At the r2SCAN meta-GGA level, La₄N₂S₃ (space group Pnnm, orthorhombic) shows a mean phonon frequency (La) of 125 cm-1, a mean phonon frequency (N) of 390 cm-1 and a mean phonon frequency (S) of 204 cm-1.
At the r2SCAN meta-GGA level, Zr4O5F (space group P-42m) shows a root-mean-square Fermi velocity of 7.33 10⁵ m/s, a plasma frequency along a of 3.63 eV, a plasma frequency along b of 3.63 eV and a plasma frequency along c of 1.10 eV.